{"formula": "trigonal CuZnO2", "sg": "P3m1", "case": "+2% uniaxial strain along [1-100]", "xc": "DFT-r2SCAN", "avg. transverse strain εT [%]": -0.808}
{"formula": "Ta2MoN3", "sg": "R32", "case": "+1% uniaxial strain along [0001]", "xc": "DFT-r2SCAN", "avg. transverse strain εT [%]": -0.236}
{"formula": "rhombohedral KHBr2", "sg": "R-3m", "case": "-3.6% uniaxial strain along [1-100]", "xc": "DFT-HSE06", "avg. transverse strain εT [%]": 1.278}